a learned potential, harmonic, on a structure that the potential relaxed and DFT didn't run on RuZrAs (P6̄2m) finished: upper-to-lower edge frequency ratio of the lowest phonon band gap (machine-learning potential, 1 if no gap) = 1, zero-point vibrational energy (ZPVE) from a machine-learning interatomic potential = 33.4 meV/atom, MLIP vibrational entropy S_vib at 298 K = 94.2 J/(mol K)
PET-OMAD, harmonic (on a structure that the potential relaxed and DFT didn't) run on ZrCd (P4/mmm) finished: upper-to-lower edge frequency ratio of the lowest phonon band gap (machine-learning potential, 1 if no gap) = 1, zero-point vibrational energy (ZPVE) from a machine-learning interatomic potential = 22.0 meV/atom, MLIP vibrational entropy S_vib at 298 K = 81.6 J/(mol K), lattice specific heat Cv at 298 K (harmonic phonons, ML potential) = 48.4 J/(mol K)
PET-OMat, harmonic (on a structure that the potential relaxed and DFT didn't) run on Ni₂KF₈ (P1̄) finished: upper-to-lower edge frequency ratio of the lowest phonon band gap (machine-learning potential, 1 if no gap) = 1.08, zero-point vibrational energy (ZPVE) from a machine-learning interatomic potential = 51.5 meV/atom, MLIP vibrational entropy S_vib at 298 K = 289 J/(mol K), lattice specific heat Cv at 298 K (harmonic phonons, ML potential) = 229 J/(mol K)
a learned potential, harmonic, on a structure that the potential relaxed and DFT didn't run on Ta₂HfGe₂ (P4/mbm), element: Ge finished: upper-to-lower edge frequency ratio of the lowest phonon band gap (machine-learning potential, 1 if no gap) = 1.14, zero-point vibrational energy (ZPVE) from a machine-learning interatomic potential = 30.9 meV/atom, MLIP vibrational entropy S_vib at 298 K = 166.0 J/(mol K), average vibrational frequency of Ge from a machine-learning potential = 217 cm^-1, MLIP-predicted per-axis RMS thermal displacement of Ge atoms at 298 K = 0.060 angstrom